r2SCAN predicts that rhombohedral Rh3In2Sn2 (No. 166) has a ρλ along the worst axis of 38.2 ×10⁻¹⁶ Ω m².
r2SCAN gives monoclinic Y3CuGe3 (No. 12) a ρλ along the worst axis of 64.8 ×10⁻¹⁶ Ω m².